Computed values

The (100) surface of Ca5Ga6O14 in Cmc21 (ending in 2 O over CaGa and, on the other side, ending in CaGa2O4 over 2 O) was studied in DFT (r2SCAN), where its mean surface energy equals 1.31 J/m², its filled surface states above valence top equals 1.21 eV, its empty surface states below conduction bottom equals 0.21 eV and its mean tensile surface stress averaged over directions equals -0.9 N/m.
Within DFT (r2SCAN), a neutral Se monovacancy in Mg1 O4 Se1 in #63 (Se-rich) is found to have a change of net moment of 0.0 μB.
cubic ScNiSb(110) on top of β-SiB3(010) was studied in r²SCAN+rVV10, where its work of separation equals 2.54 J/m², its shortest distance across equals 2.13 Å and its interface dipole equals -0.66 eV.
Within SOGGA, As1 Cs1 Na2 in #225 is found to have a volume of 27.8 Å³/atom.
Within r²SCAN+rVV10, Ag2 Ba1 Se4 Si1 in #121 is found to have an electron density of states mass of 0.19 m_e, an effective density of conduction states at 300 K of 2.1e+18 per cm³, a distance to the next conduction band of 1.87 eV, a hole mass of 0.44 m_e, a hole density of states mass of 0.44 m_e and an effective density of valence states at 300 K of 7.3e+18 per cm³.
Within PBEsol with spin–orbit coupling, half-Heusler MgNiBi in #216 is found to have a highest phonon energy of 29 meV.
PdCrF6 in P-1 (at 600 K) was studied in r²SCAN+U, where its frequency below which heat is carried in 100 nm grains (50%) equals 80 cm-1 and its frequency below which heat is carried in 100 nm grains (90%) equals 205 cm-1.
Within DFT (r2SCAN), Cu2 Mo1 O5 in #12 (remark: without LO-TO splitting) is found to have a top optical phonon of 934 cm-1.
C29H33BNO2P in P1 was studied in r²SCAN+rVV10, where its elastic constant (C24) equals -0.7 GPa, its elastic constant (C25) equals -1.7 GPa, its elastic constant (C26) equals 0.7 GPa, its elastic constant (C34) equals -0.7 GPa, its elastic constant (C35) equals -1.4 GPa and its elastic constant (C36) equals -0.8 GPa.
Within hybrid DFT (HSE06), a Sb-on-Se substitution in Hf1 Se3 in #11 (site 2e at 0.61 0.25 0.83) is found to have a transition level above valence band (0/-1) of 0.73 eV and a transition level below conduction band (0/-1) of 0.22 eV.
CO in Pnma (at 1 GPa) was studied in rev-vdW-DF2, where its volume equals 17.5 Å³/atom.
A Li-on-Be substitution in Be5 Se2 Te3 in #119 (site 2a at 0 0 0, in the growth that favours it most) was studied in r²SCAN with HSE06 band edges, where its formation energy with Fermi level at valence band top (charge 0) equals 1.02 eV and its formation energy with Fermi level at valence band top (charge -1) equals 1.13 eV.